{"compound": "Tb2Cu(SO4)2(TeO3)2", "space_group": "P-1", "system": "at 300 K", "method": "DFT (r2SCAN)", "cubic force at classical thermal amplitudes (% of harmonic)": 13, "% of heat-carrying phonon scattering from 4ph processes": 18, "wave-like tunneling share of κ_L in percent": 12}
{"compound": "CuMnGaSe3", "space_group": "No. 8", "system": "at T = 300 K", "method": "DFT (r2SCAN)", "cubic force at classical thermal amplitudes (% of harmonic)": 22, "% of heat-carrying phonon scattering from 4ph processes": 17, "wave-like tunneling share of κ_L in percent": 2}
{"compound": "ScCoAl5", "space_group": "No. 123", "system": "at T = 300 K", "method": "DFT (r2SCAN)", "cubic force at classical thermal amplitudes (% of harmonic)": 14, "% of heat-carrying phonon scattering from 4ph processes": 5, "wave-like tunneling share of κ_L in percent": 1}
{"compound": "CaMn2PN", "space_group": "No. 63", "system": "at T = 300 K", "method": "DFT (r2SCAN)", "cubic force at classical thermal amplitudes (% of harmonic)": 17, "% of heat-carrying phonon scattering from 4ph processes": 4, "wave-like tunneling share of κ_L in percent": 2}
{"compound": "Zn2Mn(PO4)2", "space_group": "No. 14", "system": "at T = 300 K", "method": "r2SCAN+U", "cubic force at classical thermal amplitudes (% of harmonic)": 14, "% of heat-carrying phonon scattering from 4ph processes": 25, "wave-like tunneling share of κ_L in percent": 21}
{"compound": "LiCaMgSiN3", "space_group": "No. 12", "system": "at T = 300 K", "method": "DFT (r2SCAN)", "cubic force at classical thermal amplitudes (% of harmonic)": 14, "% of heat-carrying phonon scattering from 4ph processes": 11, "wave-like tunneling share of κ_L in percent": 11}
{"compound": "CaTaSbO6", "space_group": "P-31c", "system": "at 300 K", "method": "DFT (r2SCAN)", "cubic force at classical thermal amplitudes (% of harmonic)": 14, "% of heat-carrying phonon scattering from 4ph processes": 5, "wave-like tunneling share of κ_L in percent": 5}
{"compound": "CdMn3Br8", "space_group": "No. 166", "system": "at T = 300 K", "method": "r2SCAN+U+rVV10", "cubic force at classical thermal amplitudes (% of harmonic)": 23, "% of heat-carrying phonon scattering from 4ph processes": 8, "wave-like tunneling share of κ_L in percent": 10}
{"compound": "Sc2Te3", "space_group": "No. 163", "system": "at T = 600 K", "method": "r2SCAN+rVV10", "cubic force at classical thermal amplitudes (% of harmonic)": 27, "% of heat-carrying phonon scattering from 4ph processes": 8}
{"compound": "VMoF6", "space_group": "No. 148", "system": "at T = 300 K", "method": "r2SCAN+U", "cubic force at classical thermal amplitudes (% of harmonic)": 19, "% of heat-carrying phonon scattering from 4ph processes": 10, "wave-like tunneling share of κ_L in percent": 4}
{"compound": "pyrite-type GeN2", "system": "at T = 600 K", "method": "DFT (r2SCAN)", "cubic force at classical thermal amplitudes (% of harmonic)": 13, "% of heat-carrying phonon scattering from 4ph processes": 4, "wave-like tunneling share of κ_L in percent": 1}
{"compound": "Rb2S2", "space_group": "Immm", "system": "at 300 K", "method": "r2SCAN+rVV10", "cubic force at classical thermal amplitudes (% of harmonic)": 27, "% of heat-carrying phonon scattering from 4ph processes": 13, "wave-like tunneling share of κ_L in percent": 4}
{"compound": "MnPd2O6", "space_group": "No. 162", "system": "at T = 300 K", "method": "r2SCAN+rVV10", "cubic force at classical thermal amplitudes (% of harmonic)": 13, "% of heat-carrying phonon scattering from 4ph processes": 3, "wave-like tunneling share of κ_L in percent": 1}
{"compound": "FeSc(AsO4)2", "space_group": "I-4m2", "system": "at 300 K", "method": "r2SCAN+U", "cubic force at classical thermal amplitudes (% of harmonic)": 15, "% of heat-carrying phonon scattering from 4ph processes": 14, "wave-like tunneling share of κ_L in percent": 19}
{"compound": "Sr2CaS3", "space_group": "No. 71", "system": "at T = 300 K", "method": "r2SCAN+rVV10", "cubic force at classical thermal amplitudes (% of harmonic)": 17, "% of heat-carrying phonon scattering from 4ph processes": 8, "wave-like tunneling share of κ_L in percent": 1}
{"compound": "Mg2Sn3O8", "space_group": "No. 186", "system": "at T = 600 K", "method": "DFT (r2SCAN)", "cubic force at classical thermal amplitudes (% of harmonic)": 21, "% of heat-carrying phonon scattering from 4ph processes": 6, "wave-like tunneling share of κ_L in percent": 10}
{"compound": "ErBi2O4I", "space_group": "No. 123", "system": "at T = 300 K", "method": "DFT (r2SCAN)", "cubic force at classical thermal amplitudes (% of harmonic)": 15, "% of heat-carrying phonon scattering from 4ph processes": 12, "wave-like tunneling share of κ_L in percent": 4}
{"compound": "AgInW2O8", "space_group": "No. 13", "system": "at T = 300 K", "method": "DFT (r2SCAN)", "cubic force at classical thermal amplitudes (% of harmonic)": 14, "% of heat-carrying phonon scattering from 4ph processes": 10, "wave-like tunneling share of κ_L in percent": 16}
{"compound": "KZnAs", "space_group": "No. 194", "system": "at T = 600 K", "method": "r2SCAN+rVV10", "cubic force at classical thermal amplitudes (% of harmonic)": 29, "% of heat-carrying phonon scattering from 4ph processes": 24, "wave-like tunneling share of κ_L in percent": 5}
{"compound": "Sr2CaP4", "space_group": "No. 43", "system": "at T = 600 K", "method": "r2SCAN+rVV10", "cubic force at classical thermal amplitudes (% of harmonic)": 29, "% of heat-carrying phonon scattering from 4ph processes": 16, "wave-like tunneling share of κ_L in percent": 20}
{"compound": "kotoite (Mg3(BO3)2)", "system": "at T = 600 K", "method": "DFT (r2SCAN)", "cubic force at classical thermal amplitudes (% of harmonic)": 19, "% of heat-carrying phonon scattering from 4ph processes": 10, "wave-like tunneling share of κ_L in percent": 13}
{"compound": "CuC4N2H4Cl2", "space_group": "No. 12", "system": "at T = 300 K", "method": "r2SCAN+rVV10", "cubic force at classical thermal amplitudes (% of harmonic)": 12}
{"compound": "orthorhombic antiperovskite Ca3GeO", "space_group": "No. 62", "system": "at T = 300 K", "method": "DFT (r2SCAN)", "cubic force at classical thermal amplitudes (% of harmonic)": 15, "% of heat-carrying phonon scattering from 4ph processes": 14, "wave-like tunneling share of κ_L in percent": 16}
{"compound": "γ-Ca2SiO4", "space_group": "No. 62", "system": "at T = 600 K", "method": "DFT (r2SCAN)", "cubic force at classical thermal amplitudes (% of harmonic)": 20, "% of heat-carrying phonon scattering from 4ph processes": 9, "wave-like tunneling share of κ_L in percent": 16}
{"compound": "Ga3AsTeSe2", "space_group": "No. 8", "system": "at T = 600 K", "method": "r2SCAN+rVV10", "cubic force at classical thermal amplitudes (% of harmonic)": 24, "% of heat-carrying phonon scattering from 4ph processes": 27, "wave-like tunneling share of κ_L in percent": 3}
{"compound": "yttrium scandium gallium garnet (Y3Sc2Ga3O12)", "system": "at T = 600 K", "method": "DFT (r2SCAN)", "cubic force at classical thermal amplitudes (% of harmonic)": 21, "% of heat-carrying phonon scattering from 4ph processes": 7}
{"compound": "In2O3", "space_group": "No. 61", "system": "at T = 300 K", "method": "DFT (r2SCAN)", "cubic force at classical thermal amplitudes (% of harmonic)": 16, "% of heat-carrying phonon scattering from 4ph processes": 3, "wave-like tunneling share of κ_L in percent": 7}
{"compound": "ZrRuTe", "space_group": "No. 216", "system": "at T = 300 K", "method": "DFT (r2SCAN)", "cubic force at classical thermal amplitudes (% of harmonic)": 13, "% of heat-carrying phonon scattering from 4ph processes": 5, "wave-like tunneling share of κ_L in percent": 1}
{"compound": "Zn2Fe3CrO8", "space_group": "R-3m", "system": "at 300 K", "method": "r2SCAN+U", "cubic force at classical thermal amplitudes (% of harmonic)": 16, "% of heat-carrying phonon scattering from 4ph processes": 5, "wave-like tunneling share of κ_L in percent": 2}
{"compound": "BaGa2SiSe6", "space_group": "No. 1", "system": "at T = 300 K", "method": "r2SCAN+rVV10", "cubic force at classical thermal amplitudes (% of harmonic)": 17, "% of heat-carrying phonon scattering from 4ph processes": 12, "wave-like tunneling share of κ_L in percent": 11}
{"compound": "Sr3As4", "space_group": "No. 43", "system": "at T = 600 K", "method": "r2SCAN+rVV10", "cubic force at classical thermal amplitudes (% of harmonic)": 30, "% of heat-carrying phonon scattering from 4ph processes": 8, "wave-like tunneling share of κ_L in percent": 19}
{"compound": "Sr2PtSbO6", "space_group": "No. 12", "system": "at T = 300 K", "method": "DFT (r2SCAN)", "cubic force at classical thermal amplitudes (% of harmonic)": 16, "% of heat-carrying phonon scattering from 4ph processes": 13, "wave-like tunneling share of κ_L in percent": 5}